[DFT (r2SCAN)] monoclinic Rh6Ir2Cu [C2/m, monoclinic]: cell volume (18 atoms) = 245.2 Å³, volume per atom = 13.62 Å³
[DFT (PBE)] monoclinic RbMnF4 [C2/m, monoclinic]: cell volume (36 atoms) = 712.4 Å³
[DFT (PBEsol)] rhombohedral Cr3Co4Zn [R-3m, rhombohedral]: cell volume (hexagonal axes, 24 atoms) = 265.4 Å³
[DFT (r2SCAN)] LiHoW2O8 [C2/c]: cell volume = 556.8 Å³, number of atoms in the cell = 48, volume per atom = 11.60 Å³
[DFT (r2SCAN)] tetragonal NaScW2O8 [I-4, tetragonal]: cell volume (Z = 2) = 278.7 Å³, volume per atom = 11.61 Å³
[DFT (PBE)] monoclinic TaVO5 [C2/m, monoclinic]: cell volume (28 atoms) = 459.2 Å³
[DFT (PBE)] orthorhombic NaLiAu [Pnma, orthorhombic]: cell volume (12 atoms) = 254.9 Å³, volume per atom = 21.24 Å³
[DFT (r2SCAN)] trigonal Rb2AgCrCl6 [P-3m1, trigonal]: cell volume (Z = 1) = 281.0 Å³, volume per atom = 28.10 Å³